Computed values

* Cu₂HgSnSe₃S in Cm, no. 8, Sn monovacancy, defect formation energy minimized over growth conditions: r2SCAN with HSE06 band edges (remark: further charges may be stable) E_f(q = +2, EF = E_VBM) 1.98 eV, E_f(q = +1, EF = E_VBM) 2.27 eV
* ScInTe₃ in Cmc2₁, no. 36, Mg replacing In, defect formation energy minimized over growth conditions: r2SCAN+rVV10 with HSE06 band edges E_f(q = 0, EF = E_VBM) 0.85 eV, E_f(q = -1, EF = E_VBM) 0.88 eV